ScAlO3 [P63cm] was studied in r2SCAN meta-GGA, where its crystallographic density Dx equals 3.89 g/cc and its cohesive energy per atom equals 6.80 eV/atom. As measured, ScAlO3 (perovskite, Pnma) has a density of 4.28 g/cm³.